First-principles data

HfMgN₄Nb₂ (P2/m, No. 10) was studied in DFT-r2SCAN, where its average net Bader charge per Mg atom equals 1.73 e, its average net Bader charge per Hf atom equals 2.23 e, its average net Bader charge per Nb atom equals 1.86 e and its average net Bader charge per N atom equals -1.92 e.

Within r2SCAN+rVV10, NaTlCdCl6 (P-31c) is found to have an average net Bader charge per Na atom of 0.89 e, an average net Bader charge per Tl atom of 1.41 e, an average net Bader charge per Cd atom of 1.23 e and an average net Bader charge per Cl atom of -0.59 e.

Within DFT-r2SCAN, Cu₆Pd₅Pt (C2/m, No. 12) is found to have an average net Bader charge per Pd atom of -0.19 e, an average net Bader charge per Pt atom of -0.47 e and an average net Bader charge per Cu atom of 0.24 e.

C16H20Cl2CuN4O10 (P-1) was studied in r2SCAN+rVV10, where its average net Bader charge per N atom equals -1.32 e, its average net Bader charge per H atom equals 0.13 e, its average net Bader charge per Cu atom equals 1.19 e, its average net Bader charge per C atom equals 0.36 e, its average net Bader charge per O atom equals -1.09 e and its average net Bader charge per Cl atom equals 3.30 e.

Within DFT-r2SCAN, AlAuGa (P4/nmm, No. 129) is found to have an average net Bader charge per Au atom of -2.40 e, an average net Bader charge per Ga atom of 0.49 e and an average net Bader charge per Al atom of 1.91 e.

Within DFT-r2SCAN, Ag₂CoZn₅ (I4/mmm, No. 139) is found to have an average net Bader charge per Co atom of -0.13 e, an average net Bader charge per Ag atom of -0.23 e and an average net Bader charge per Zn atom of 0.12 e.

Pt₃Pu₂RuSi₄ (P4̄m2, No. 115) was studied in DFT-r2SCAN, where its average net Bader charge per Pu atom equals 1.54 e, its average net Bader charge per Ru atom equals -0.73 e, its average net Bader charge per Pt atom equals -1.92 e and its average net Bader charge per Si atom equals 0.86 e.

Within DFT-r2SCAN, AlGa₄Pd (I4/mcm, No. 140) is found to have an average net Bader charge per Pd atom of -1.60 e, an average net Bader charge per Ga atom of 0.03 e and an average net Bader charge per Al atom of 1.47 e.

Within DFT-r2SCAN, AuLa₂Pt₄Sb₃ (P4̄m2, No. 115) is found to have an average net Bader charge per La atom of 1.69 e, an average net Bader charge per Pt atom of -1.00 e, an average net Bader charge per Au atom of -0.40 e and an average net Bader charge per Sb atom of 0.34 e.

Within DFT-r2SCAN, Ta4Rh3 (P6/mmm) is found to have an average net Bader charge per Ta atom of 0.76 e and an average net Bader charge per Rh atom of -1.01 e.

Within DFT-r2SCAN, BaPt6B4 (P-3m1) is found to have an average net Bader charge per Ba atom of 1.45 e, an average net Bader charge per Pt atom of -0.40 e and an average net Bader charge per B atom of 0.23 e.

LaPRh (P2₁3, No. 198) was studied in DFT-r2SCAN, where its average net Bader charge per La atom equals 1.54 e, its average net Bader charge per Rh atom equals -0.73 e and its average net Bader charge per P atom equals -0.81 e.

Within DFT-r2SCAN, MgNbZr₂ (C2/m, No. 12) is found to have an average net Bader charge per Mg atom of 0.93 e, an average net Bader charge per Zr atom of -0.17 e and an average net Bader charge per Nb atom of -0.60 e.

Within DFT-r2SCAN, CrMnRuSi (F4̄3m, No. 216) is found to have an average net Bader charge per Cr atom of 0.57 e, an average net Bader charge per Mn atom of 0.55 e, an average net Bader charge per Ru atom of -0.99 e and an average net Bader charge per Si atom of -0.14 e.

ScCu5Ga7 (Imm2) was studied in DFT-r2SCAN, where its average net Bader charge per Sc atom equals 1.51 e, its average net Bader charge per Cu atom equals -0.25 e and its average net Bader charge per Ga atom equals -0.04 e.

Within r2SCAN+U+rVV10, Cl₆KNiSc (P312, No. 149) is found to have an average net Bader charge per K atom of 0.88 e, an average net Bader charge per Ni atom of 1.19 e, an average net Bader charge per Sc atom of 2.02 e and an average net Bader charge per Cl atom of -0.68 e.

As₂La₄PTe (P2/m, No. 10) was studied in r2SCAN+rVV10, where its average net Bader charge per La atom equals 1.64 e, its average net Bader charge per As atom equals -1.73 e, its average net Bader charge per P atom equals -1.79 e and its average net Bader charge per Te atom equals -1.32 e.

Within r2SCAN+rVV10, AsBa₄Br₂Rh (P2/m, No. 10) is found to have an average net Bader charge per Ba atom of 1.28 e, an average net Bader charge per Rh atom of -1.61 e, an average net Bader charge per As atom of -1.81 e and an average net Bader charge per Br atom of -0.85 e.

Within DFT-r2SCAN, Ca₂InIr₄Sn₃ (P4̄m2, No. 115) is found to have an average net Bader charge per Ca atom of 1.47 e, an average net Bader charge per Ir atom of -1.27 e, an average net Bader charge per In atom of 0.58 e and an average net Bader charge per Sn atom of 0.51 e.

Within r2SCAN+rVV10, C₁₉H₁₃IN₂O₂ (P2₁, No. 4) is found to have an average net Bader charge per C atom of 0.21 e, an average net Bader charge per H atom of 0.07 e, an average net Bader charge per O atom of -1.23 e, an average net Bader charge per N atom of -1.29 e and an average net Bader charge per I atom of 0.18 e.

VRh4Zn3 (Pmmm) was studied in DFT-r2SCAN, where its average net Bader charge per V atom equals 1.29 e, its average net Bader charge per Rh atom equals -0.64 e and its average net Bader charge per Zn atom equals 0.42 e.

Au₂Cs₆ORb₂ (C2/m, No. 12) was studied in DFT-r2SCAN, where its average net Bader charge per Cs atom equals 0.64 e, its average net Bader charge per Rb atom equals -0.22 e, its average net Bader charge per Au atom equals -0.99 e and its average net Bader charge per O atom equals -1.46 e.

MgPd₂Si (Cmcm, No. 63) was studied in DFT-r2SCAN, where its average net Bader charge per Mg atom equals 1.61 e, its average net Bader charge per Pd atom equals -1.04 e and its average net Bader charge per Si atom equals 0.46 e.

Ta₅W₁₁ (Pm, No. 6) was studied in DFT-r2SCAN, where its average net Bader charge per Ta atom equals 0.60 e and its average net Bader charge per W atom equals -0.27 e.

GaPd₃Sr₂Zn₄ (P4̄m2, No. 115) was studied in DFT-r2SCAN, where its average net Bader charge per Sr atom equals 1.40 e, its average net Bader charge per Pd atom equals -0.91 e, its average net Bader charge per Zn atom equals 0.04 e and its average net Bader charge per Ga atom equals -0.24 e.

CrIr₆Ru₅ (Cmmm, No. 65) was studied in DFT-r2SCAN, where its average net Bader charge per Cr atom equals 1.06 e, its average net Bader charge per Ru atom equals 0.23 e and its average net Bader charge per Ir atom equals -0.37 e.

Cu₂EuSn₂ (C2/m, No. 12) was studied in DFT-r2SCAN, where its average net Bader charge per Eu atom equals 1.35 e, its average net Bader charge per Cu atom equals -0.40 e and its average net Bader charge per Sn atom equals -0.28 e.

BrF₂K₃ (Immm, No. 71) was studied in r2SCAN+rVV10, where its average net Bader charge per K atom equals 0.86 e, its average net Bader charge per Br atom equals -0.83 e and its average net Bader charge per F atom equals -0.87 e.

ClN₃Pr₆S₄ (Pnma, No. 62) was studied in DFT-r2SCAN, where its average net Bader charge per Pr atom equals 1.92 e, its average net Bader charge per N atom equals -1.75 e, its average net Bader charge per S atom equals -1.36 e and its average net Bader charge per Cl atom equals -0.84 e.

C18H38Cl4CrO4Zn2 (P-1) was studied in r2SCAN+rVV10, where its average net Bader charge per Cr atom equals 1.45 e, its average net Bader charge per Zn atom equals 1.05 e, its average net Bader charge per H atom equals 0.03 e, its average net Bader charge per C atom equals 0.14 e, its average net Bader charge per O atom equals -1.12 e and its average net Bader charge per Cl atom equals -0.70 e.

Within DFT-r2SCAN, HfIrO₆Y (P3̄1c, No. 163) is found to have an average net Bader charge per Y atom of 2.33 e, an average net Bader charge per Hf atom of 2.70 e, an average net Bader charge per Ir atom of 2.04 e and an average net Bader charge per O atom of -1.18 e.

copper aluminum ditelluride (CuAlTe₂) (Pm, No. 6) was studied in r2SCAN+rVV10, where its average net Bader charge per Cu atom equals 0.07 e, its average net Bader charge per Al atom equals 2.00 e and its average net Bader charge per Te atom equals -1.04 e.